Task: estimate the r2SCAN meta-GGA result for SrAu2Ga2 (space group P4/nmm).
Answer: shear modulus 24 GPa and Young's modulus 65 GPa

Q: What does r2SCAN meta-GGA give for LaO(O2) (space group Cmcm)?
A: The shear modulus is 36 GPa and the Young's modulus is 96 GPa.

Q: What does r²SCAN+rVV10 give for half-Heusler NbRuSb (space group F-43m)?
A: The shear modulus is 74 GPa and the Young's modulus is 197 GPa.

Task: estimate the r2SCAN meta-GGA result for PdMgLu (space group P-62m).
Answer: shear modulus 22 GPa and Young's modulus 61 GPa